Calculated properties

Q: What does r²SCAN+U shifted to the HSE06 gap give for La<sub>2</sub>MnSnO<sub>6</sub> (space group R-3)?
A: The refractive index extrapolated to infinite wavelength is 2.07, the ε<sub>inf</sub> is 4.27, the 589 nm refractive index is 2.12, the birefringence Δn at long wavelengths is 0.084, the double refraction for 589 nm light is 0.090 and the V<sub>d</sub> is 31.

Q: What does r²SCAN+rVV10 give for CsAlP2S7 (space group C2)?
A: The magnitude of the Al quadrupole coupling constant is 2.39 MHz, the max. NQR freq. (Al) is 0.707 MHz, the main component V<sub>zz</sub> of the EFG tensor at P is 3.16 ×10²¹ V/m² and the (V<sub>xx</sub> − V<sub>yy</sub>)/V<sub>zz</sub> at the P site is 0.20.